{"compound": "YSbTe", "space_group": "I4/mmm", "system": "Sb-121 Moessbauer spectrometry", "method": "r²SCAN+rVV10", "δ(Sb) relative to InSb [mm/s]": -1.16, "signed quadrupole coupling constant (QCC) of Sb [mm/s]": 18.05, "electric field gradient V_zz at Sb [×10²¹ V/m²]": -41.2, "asymmetry parameter of the electric field gradient at Sb": 0.15}